{"formula": "Li6Fe2O7", "sg": "P-1, triclinic", "xc": "r2SCAN+U", "electron density of states mass [m_e]": 5.3, "effective density of conduction states at 300 K [per cm³]": 3e+20, "distance to the next conduction band of its spin [eV]": 0.20, "hole mass [m_e]": 2.6, "hole density of states mass [m_e]": 5.4, "effective density of valence states at 300 K [per cm³]": 3.2e+20}
{"formula": "Na2LiAsS4", "sg": "I-42m, tetragonal", "xc": "r2SCAN", "electron density of states mass [m_e]": 0.66, "effective density of conduction states at 300 K [per cm³]": 1.4e+19, "distance to the next conduction band [eV]": 2.33, "hole mass [m_e]": 1.5, "hole density of states mass [m_e]": 2.6, "effective density of valence states at 300 K [per cm³]": 1e+20}
{"formula": "CsGe2Cl5", "sg": "I4/mcm, tetragonal", "xc": "r2SCAN+rVV10", "electron density of states mass [m_e]": 1.2, "effective density of conduction states at 300 K [per cm³]": 3.4e+19, "distance to the next conduction band [eV]": 0.47, "hole mass [m_e]": 4.6, "hole density of states mass [m_e]": 8.6, "effective density of valence states at 300 K [per cm³]": 6.3e+20}
{"formula": "KHgMnCl5", "sg": "C2/c", "xc": "r2SCAN+U+rVV10", "electron density of states mass [m_e]": 0.72, "effective density of conduction states at 300 K [per cm³]": 1.5e+19, "distance to the next conduction band of its spin [eV]": 0.32, "hole mass [m_e]": 3.7, "hole density of states mass [m_e]": 4.2, "effective density of valence states at 300 K [per cm³]": 2.2e+20}
{"formula": "RaNH", "sg": "I4mm, tetragonal", "xc": "r2SCAN", "electron density of states mass [m_e]": 0.26, "effective density of conduction states at 300 K [per cm³]": 3.3e+18, "distance to the next conduction band [eV]": 2.54, "hole mass [m_e]": 0.93, "hole density of states mass [m_e]": 2.4, "effective density of valence states at 300 K [per cm³]": 9.1e+19}
{"formula": "β-vanadyl sulfate", "xc": "r2SCAN+U", "electron density of states mass [m_e]": 2.5, "effective density of conduction states at 300 K [per cm³]": 1e+20, "distance to the next conduction band of its spin [eV]": 0.09, "hole mass [m_e]": 12, "hole density of states mass [m_e]": 11, "effective density of valence states at 300 K [per cm³]": 9.5e+20}
{"formula": "CsKO", "sg": "R3m, rhombohedral", "xc": "r2SCAN+rVV10", "electron density of states mass [m_e]": 0.39, "effective density of conduction states at 300 K [per cm³]": 6.1e+18, "distance to the next conduction band [eV]": 2.93, "hole mass [m_e]": 5.2, "hole density of states mass [m_e]": 16, "effective density of valence states at 300 K [per cm³]": 1.5e+21}
{"formula": "La2SeS2", "sg": "P-3m1, trigonal", "xc": "r2SCAN+rVV10", "electron density of states mass [m_e]": 1.2, "effective density of conduction states at 300 K [per cm³]": 3.3e+19, "distance to the next conduction band [eV]": 0.62, "hole mass [m_e]": 0.64, "hole density of states mass [m_e]": 0.60, "effective density of valence states at 300 K [per cm³]": 1.2e+19}